DFT results

Compound & Space group & System & Method & Result \\
\hline
ZrAgIn2 & No. 123 & - & r2SCAN, quasi-harmonic to first order, at constant pressure, with the electrons' part, if any & heat capacity at constant pressure at room temperature (r2SCAN) 100.4 J/(mol K) \\
K3Ce3InS8 & No. 166 & - & r2SCAN+rVV10 & E above hull 49 meV atom⁻¹; cohesive energy 4.69 eV atom⁻¹; total density of states (TDOS) at E_F 1.00 per eV per atom; band-structure Sommerfeld coefficient γ_band 35.4 mJ/(mol K²); ρ 3.56 g/cm^3 \\
YRuZn4 & F-43m & - & PBEsol+DMFT & coefficient of the T-linear term in the electronic heat capacity 12.414 mJ/(mol K²) \\
La4UN5 & I4 & - & r2SCAN meta-GGA & E above hull 15 meV atom⁻¹; cohesive energy 6.10 eV atom⁻¹; total density of states (TDOS) at E_F 0.37 per eV per atom; band-structure Sommerfeld coefficient γ_band 8.7 mJ/(mol K²); ρ 8.19 g/cm^3; E_form (SOC) -1.600 eV atom⁻¹ \\
Zr5CrN6 & No. 12 & in the unit cell of Ti5CrN6 & PBEsol+DMFT & coefficient of the T-linear term in the electronic heat capacity 23.72 mJ/(mol K²) \\
MgRhPtAl & No. 216 & - & PBEsol+DMFT & coefficient of the T-linear term in the electronic heat capacity 5.208 mJ/(mol K²) \\
BaAl2Sn2 & P4/nmm & - & r2SCAN meta-GGA & E above hull 77 meV atom⁻¹; cohesive energy 3.49 eV atom⁻¹; total density of states (TDOS) at E_F 0.34 per eV per atom; band-structure Sommerfeld coefficient γ_band 4.00 mJ/(mol K²); ρ 5.16 g/cm^3; E_form (SOC) -0.341 eV atom⁻¹ \\
Tl2Au4S3 & No. 59 & - & r2SCAN meta-GGA & vibrational entropy at 50 K 115.2 J/(mol K); vibrational entropy at 100 K 213.3 J/(mol K); vibrational entropy at 200 K 339.3 J/(mol K); vibrational entropy at 298 K 421.2 J/(mol K); vibrational entropy at 600 K 573.3 J/(mol K); vibrational entropy at 1000 K 686.7 J/(mol K) \\